Calculated properties

Ag1 Ba1 Mg2 Pt1 (space group No. 107) by DFT (r2SCAN) -> spectral extent of optical hyperbolicity 0.00 eV, mean interband ε″ (800–2500 nm) 39
C1 Ca1 Ni3 Zn1 (space group No. 191) by DFT (r2SCAN) -> spectral extent of optical hyperbolicity 0.00 eV, mean interband ε″ (800–2500 nm) 34
Ba1 Mg3 Y2 (space group No. 123) by DFT (r2SCAN) -> spectral extent of optical hyperbolicity 0.00 eV, mean interband ε″ (800–2500 nm) 29
Cu1 Ga1 La1 (space group No. 62) by DFT (r2SCAN) -> spectral extent of optical hyperbolicity 0.00 eV, mean interband ε″ (800–2500 nm) 33